Computed values

With HSE06, we obtain for tetragonal ordered Ga0.2Al0.8N in I-4, No. 82 a formation energy of -1.3 eV per atom.
Calculations on monoclinic BeAs2 in C2/c, No. 15 with LDA (remark: doubtful: it includes the strain energy of another functional's geometry) yield a formation energy of -0.1 eV per atom.